First-principles data

GGA-PBEsol gives Pd (Fm-3m) a volume of the unit cell (4 atoms) of 58.44 Å³.

HSE predicts that orthorhombic AlNb2Mo3 (Cmmm) has a volume of the unit cell of 192.5 Å³ and a number of atoms in the cell of 12.